Simulation summary

PBEsol gives rhombohedral ZrNbN$_{2}$ (space group R$\bar{3}$m) a unit cell volume (hexagonal axes, Z = 3) of 133.4 Å³. r2SCAN+D3(BJ)-ATM+SOC predicts that tetragonal Cs$_{2}$ScCl$_{5}$ (space group P4/mmm) has a unit cell volume (Z = 1) of 277.6 Å³.